PdPt2Ir [P4/mmm] | PBEsol+DMFT | Sommerfeld coefficient 16.856 mJ/(mol K²)
AlTi4Ge6Si [I-4m2] | PBEsol+DMFT at 600 K with a fixed double counting | magnetic-ion contribution to the states at the poorer edge of the DMFT gap (0 if there is no gap or a wide band sets it) 0.00 % | electronic heat capacity coefficient by DMFT 5.93 mJ/(mol K²)
Sc6Ir7Al16 [Fm-3m] | r2SCAN meta-GGA | E_above_hull 6 meV per atom | energy of cohesion 5.48 eV per atom | density of states at the Fermi level 0.47 per eV per atom | Sommerfeld constant without mass enhancement 31.9 mJ/(mol K²) | density 7.29 g/cm3 | E_form (SOC) -0.947 eV per atom
Sn4Co4ScGe2 [I-42m] | r2SCAN meta-GGA | E_above_hull 84 meV per atom | energy of cohesion 4.11 eV per atom | density of states at the Fermi level 0.44 per eV per atom | Sommerfeld constant without mass enhancement 11.4 mJ/(mol K²) | density 8.04 g/cm3 | E_form (SOC) -0.131 eV per atom
PtRuSb6 [C2/m] | r²SCAN+rVV10 | E_above_hull 0.0 meV per atom | energy of cohesion 4.04 eV per atom | density of states at the Fermi level 0.003 per eV per atom | Sommerfeld constant without mass enhancement 0.056 mJ/(mol K²) | density 8.41 g/cm3 | E_form (SOC) -0.335 eV per atom
Ir2Ru [P-3m1] | PBEsol+DMFT | Sommerfeld coefficient 7.188 mJ/(mol K²)
PtPd4V [P2/m] | r2SCAN meta-GGA | E_above_hull 44 meV per atom | energy of cohesion 4.70 eV per atom | density of states at the Fermi level 0.82 per eV per atom | Sommerfeld constant without mass enhancement 11.64 mJ/(mol K²) | density 12.6 g/cm3 | E_form (SOC) -0.237 eV per atom
In2RhSc [I4/mmm] | r2SCAN meta-GGA | E_above_hull 44 meV per atom | energy of cohesion 4.20 eV per atom | density of states at the Fermi level 0.45 per eV per atom | Sommerfeld constant without mass enhancement 4.28 mJ/(mol K²) | density 7.96 g/cm3
YCoC2 [Amm2] | PBEsol+DMFT | Sommerfeld coefficient 4.692 mJ/(mol K²)
Sn4La3Ca3 [Amm2] | r2SCAN meta-GGA | E_above_hull 32 meV per atom | energy of cohesion 3.94 eV per atom | density of states at the Fermi level 0.38 per eV per atom | Sommerfeld constant without mass enhancement 9.0 mJ/(mol K²) | density 5.17 g/cm3 | E_form (SOC) -0.838 eV per atom
FrYbS2 [R-3m] | r²SCAN+rVV10 | E_above_hull 0.0 meV per atom | density of states at the Fermi level 0.37 per eV per atom | Sommerfeld constant without mass enhancement 3.52 mJ/(mol K²) | density 6.65 g/cm3 | E_form (SOC) -1.890 eV per atom
Zr2VCN2 [Cm] | PBEsol+DMFT | Sommerfeld coefficient 14.226 mJ/(mol K²)
HfZrSnN [P-6m2] | r2SCAN meta-GGA | E_above_hull 97 meV per atom | energy of cohesion 6.19 eV per atom | density of states at the Fermi level 0.41 per eV per atom | Sommerfeld constant without mass enhancement 3.84 mJ/(mol K²) | density 9.85 g/cm3 | E_form (SOC) -1.160 eV per atom
SrCuVSe3 [P21/m] | r2SCAN meta-GGA | E_above_hull 64 meV per atom | energy of cohesion 4.22 eV per atom | density of states at the Fermi level 0.36 per eV per atom | Sommerfeld constant without mass enhancement 5.04 mJ/(mol K²) | density 5.49 g/cm3
Pt3PrB [P4mm] | r2SCAN meta-GGA | C_v(50 K) 47.5 J/(mol K) | C_v(100 K) 82.5 J/(mol K) | C_v(200 K) 105.5 J/(mol K) | C_v(298 K) 114.0 J/(mol K) | C_v(600 K) 121.5 J/(mol K) | C_v(1000 K) 123.5 J/(mol K)
Pt8MgCa3 [R3m] | r2SCAN meta-GGA | E_above_hull 25 meV per atom | energy of cohesion 5.37 eV per atom | density of states at the Fermi level 0.61 per eV per atom | Sommerfeld constant without mass enhancement 17.3 mJ/(mol K²) | density 12.9 g/cm3 | E_form (SOC) -0.903 eV per atom
TaMo2WO8 [P2/m], sheared by +3.38% between the [100] and [001] axes | PBEsol+DMFT | Sommerfeld coefficient 19.82 mJ/(mol K²)
ZrLa3O [Pm-3m] | a learned potential, harmonic, at constant volume, without any electrons' part, on a structure that the potential relaxed and DFT didn't | MLIP harmonic C_V(298 K) 118.0 J/(mol K)
AlZnIrTi [F-43m] | r2SCAN meta-GGA | vibrational entropy at 50 K 12.4 J/(mol K) | vibrational entropy at 100 K 39.6 J/(mol K) | vibrational entropy at 200 K 87.2 J/(mol K) | vibrational entropy at 298 K 122.0 J/(mol K) | vibrational entropy at 600 K 188.4 J/(mol K) | vibrational entropy at 1000 K 238.4 J/(mol K)
InSc3O2 [Pmmn] | r2SCAN meta-GGA | E_above_hull 74 meV per atom | energy of cohesion 5.66 eV per atom | density of states at the Fermi level 0.32 per eV per atom | Sommerfeld constant without mass enhancement 4.56 mJ/(mol K²) | density 4.34 g/cm3
ordered TiTe1.25S0.75 [Cm] | PBEsol+DMFT | Sommerfeld coefficient 2.895 mJ/(mol K²)
CuPt4Mn3 [Pmmm] | r2SCAN meta-GGA | E_above_hull 0.0 meV per atom | energy of cohesion 5.17 eV per atom | density of states at the Fermi level 0.23 per eV per atom | Sommerfeld constant without mass enhancement 4.40 mJ/(mol K²) | density 14.54 g/cm3 | E_form (SOC) -0.612 eV per atom
AlNi4Fe3 [I4/mmm] | r2SCAN meta-GGA | E_above_hull 39 meV per atom | energy of cohesion 4.74 eV per atom | density of states at the Fermi level 0.47 per eV per atom | Sommerfeld constant without mass enhancement 8.88 mJ/(mol K²) | density 7.82 g/cm3
YAg2Al2 [I4/mmm] | r2SCAN meta-GGA | E_above_hull 71 meV per atom | energy of cohesion 3.73 eV per atom | density of states at the Fermi level 0.49 per eV per atom | Sommerfeld constant without mass enhancement 5.80 mJ/(mol K²) | density 5.97 g/cm3
MoNb3 [Fm-3m] | r2SCAN meta-GGA | E_above_hull 21 meV per atom | energy of cohesion 6.29 eV per atom | density of states at the Fermi level 1.08 per eV per atom | Sommerfeld constant without mass enhancement 10.16 mJ/(mol K²) | density 9.00 g/cm3; vs expt.: Nb0.75Mo0.25 (alloy, bcc, Im-3m): Sommerfeld coefficient 4.52 mJ/(mol K²)
CoBaOS [Cmcm] | r2SCAN meta-GGA | C_v(50 K) 25.6 J/(mol K) | C_v(100 K) 55.6 J/(mol K) | C_v(200 K) 81.2 J/(mol K) | C_v(298 K) 90.0 J/(mol K) | C_v(600 K) 96.8 J/(mol K) | C_v(1000 K) 98.8 J/(mol K)
ordered Hg0.5Zn0.5Te [P-4m2] | r²SCAN+rVV10, quasi-harmonic to first order, at constant pressure, with the electrons' part, if any | heat capacity at constant pressure at room temperature (r2SCAN) 48.8 J/(mol K)
trinickel silicide (Ni3Si) [Pm-3m] | PBEsol+DMFT | Sommerfeld coefficient 7.100 mJ/(mol K²)
38.7SiO2-7.5La2O3-53.8TeO2 glass (mol%) | r²SCAN+rVV10 (remark: a learned potential made the glass) | S_vib(300 K) 2.51 k_B per atom | phonon zero-point energy 75.7 meV per atom
V2PdTe6 [C2/m] | r²SCAN+rVV10 | E_above_hull 156 meV per atom | energy of cohesion 3.58 eV per atom | density of states at the Fermi level 0.27 per eV per atom | Sommerfeld constant without mass enhancement 5.76 mJ/(mol K²) | density 7.06 g/cm3 | E_form (SOC) -0.319 eV per atom
Al12IrMg16 [R3m] | r2SCAN meta-GGA | E_above_hull 53 meV per atom | energy of cohesion 2.74 eV per atom | density of states at the Fermi level 0.32 per eV per atom | Sommerfeld constant without mass enhancement 22.0 mJ/(mol K²) | density 2.70 g/cm3 | E_form (SOC) -0.061 eV per atom
FeMo2Ta3(101) surface [P4/mmm], 9.0 Å thick layer | PBEsol+DMFT | Sommerfeld coefficient 16.740 mJ/(mol K²)